Compound & Symmetry & Case & Theory & Remark & Result \\
\hline
rhombohedral AsCa8I4P3 & R-3m, No. 166 & v_P & r²SCAN+rVV10 with HSE06 band edges & further charges may be stable & (+1/+2) defect level above the top of the valence band 0.95 eV; (+1/+2) defect level below the bottom of the conduction band 1.32 eV \\
okayamalite (B2Ca2O7Si) & - & Ge_B & HSE06 & - & (−1/+1) defect level above the top of the valence band 4.41 eV; (−1/+1) defect level below the bottom of the conduction band 3.32 eV; (−3/−1) defect level above the top of the valence band 6.07 eV; (−3/−1) defect level below the bottom of the conduction band 1.66 eV \\
orthorhombic B2CsNbO6 & Pmn21, No. 31 & F_O, 2a site at (0, 0.94, 0.39) & r²SCAN with HSE06 band edges & further charges may be stable; Its formation energy is below zero at every Fermi level, so either the crystal takes up this defect in bulk, or a competing phase that would limit it isn't listed & (0/+1) defect level above the top of the valence band 3.70 eV \\
rhombohedral Ba2O6SrW & R-3, No. 148 & La_Ba & r²SCAN with HSE06 band edges & further charges may be stable & (0/+1) defect level above the top of the valence band 3.83 eV; donor ionization energy (0/+1) 0.60 eV \\
orthorhombic MgP2Si & Pna21, No. 33 & Si_i & r²SCAN with HSE06 band edges & - & (+1/+2) defect level above the top of the valence band 1.40 eV; (+1/+2) defect level below the bottom of the conduction band 1.15 eV; (−2/−1) defect level above the top of the valence band 2.23 eV; (−2/−1) defect level below the bottom of the conduction band 0.32 eV \\
tetragonal AgAlCd2Te4 & I-42m, No. 121 & v_Cd & r²SCAN+rVV10 with HSE06 band edges & further charges may be stable & acceptor ionization energy (−1/0) 0.21 eV; (−1/0) defect level below the bottom of the conduction band 1.61 eV; (−2/−1) defect level above the top of the valence band 0.40 eV; (−2/−1) defect level below the bottom of the conduction band 1.42 eV \\
cinnabar-type HgSe & P3221, No. 154 & O_Se & HSE06 & - & (+2/+3) defect level above the top of the valence band 0.02 eV; (+2/+3) defect level below the bottom of the conduction band 1.40 eV \\
beta-Li3O4Ta & C2/c, No. 15 & v_O, 8f site at (0.2, 0.12, 0.37) & DD-RSH-CAM & further charges may be stable & (−2/−1) defect level above the top of the valence band 6.72 eV; (−2/−1) defect level below the bottom of the conduction band 1.23 eV \\
o-HfO2 & Pca21, No. 29 & nearest-neighbor Ta_Hf–La_Hf pair & HSE06 & some electrons of La_Hf–Ta_Hf(-5) may be the host's own; La_Hf–Ta_Hf(-5) may not be converged; some electrons of La_Hf–Ta_Hf(-6) may be the host's own; La_Hf–Ta_Hf(-6) may not be converged & (−6/−5) defect level above the top of the valence band 5.80 eV; (−6/−5) defect level below the bottom of the conduction band 0.28 eV \\
tetragonal ordered InAs0.5P0.5 & I-42d, No. 122 & Mg_In & HSE06 & - & acceptor ionization energy (−1/0) 0.03 eV; (−1/0) defect level below the bottom of the conduction band 0.88 eV \\
Sr5P8 & C2/m & interstitial H & r²SCAN+rVV10 with HSE06 band edges & - & (−1/+1) defect level above the top of the valence band 1.19 eV; (−1/+1) defect level below the bottom of the conduction band 0.68 eV \\
rhombohedral Ga3O7P & R3m, No. 160 & Li_i & r²SCAN with HSE06 band edges & - & (0/+1) defect level above the top of the valence band 5.37 eV; donor ionization energy (0/+1) 0.06 eV \\
cubic BiRhSe & P213, No. 198 & Br_Se & DD-RSH-CAM & further charges may be stable & (0/+1) defect level above the top of the valence band 0.50 eV; donor ionization energy (0/+1) 0.02 eV \\
cubic Ba4NaO12Sb3 & Im-3m, No. 229 & Mn_Sb & r²SCAN with HSE06 band edges & - & (−2/−1) defect level above the top of the valence band 2.46 eV; (−2/−1) defect level below the bottom of the conduction band 1.13 eV \\
tetragonal ordered BaHf0.5Ti0.5O3 & P4mm, No. 99 & Nb_Hf & r²SCAN with HSE06 band edges & - & acceptor ionization energy (−1/0) 3.66 eV \\
orthorhombic BeGeN2 & Pna21, No. 33 & O_N, 4a site at (0.07, 0.12, 0.37) & HSE06 & - & (−1/+1) defect level above the top of the valence band 3.60 eV; (−1/+1) defect level below the bottom of the conduction band 1.42 eV \\
Cu2CdGeTe2Se2 & Fmm2 & Sb on Ge's site & r²SCAN+rVV10 with HSE06 band edges & - & (0/+1) defect level above the top of the valence band 0.45 eV; donor ionization energy (0/+1) 0.16 eV \\
tetragonal Cu6NbTe8V & P-42m, No. 111 & Nb_Cu, on the 2e position, fractional coordinates 0.5, 0, 0 & r²SCAN+rVV10 with HSE06 band edges & further charges may be stable & (0/+1) defect level above the top of the valence band 0.55 eV; donor ionization energy (0/+1) 0.81 eV; acceptor ionization energy (−1/0) 1.16 eV; (−1/0) defect level below the bottom of the conduction band 0.19 eV \\
monoclinic Ag4P2S7 & C2/c, No. 15 & N_S, on the 4e position, fractional coordinates 0, -0.0, 0.25 & r²SCAN with HSE06 band edges & - & acceptor ionization energy (−1/0) 0.15 eV; (−1/0) defect level below the bottom of the conduction band 2.75 eV \\
Zn2TeSe & Cm & Zn vacancy, site 2a at 0 0 0 & r²SCAN+rVV10 with HSE06 band edges & further charges may be stable & (−2/0) defect level above the top of the valence band 0.23 eV; (−2/0) defect level below the bottom of the conduction band 1.88 eV \\
monoclinic S4SiTl4 & Cc, No. 9 & Br_S, 4a site at (0.35, 0.35, 0.63) & r²SCAN+rVV10 with HSE06 band edges & - & (−1/+1) defect level above the top of the valence band 1.81 eV; (−1/+1) defect level below the bottom of the conduction band 0.64 eV \\
MgMoN2 & P63/mmc & N vacancy & HSE06 & - & (0/+1) defect level above the top of the valence band 0.20 eV; donor ionization energy (0/+1) 1.04 eV; acceptor ionization energy (−1/0) 0.56 eV; (−1/0) defect level below the bottom of the conduction band 0.68 eV \\
4H-CSi & - & nearest-neighbor O_i–Be_Si pair & HSE06 & Be_Si–O_i can rearrange into a lower defect & acceptor ionization energy (−1/0) 1.38 eV; (−1/0) defect level below the bottom of the conduction band 1.76 eV; (−2/−1) defect level above the top of the valence band 1.84 eV; (−2/−1) defect level below the bottom of the conduction band 1.30 eV \\
CaF2 & Fm-3m & O on F's site next to O on F's site & r²SCAN & - & (+1/+2) defect level above the top of the valence band 1.26 eV; (0/+1) defect level above the top of the valence band 3.16 eV; (−2/0) defect level above the top of the valence band 4.15 eV \\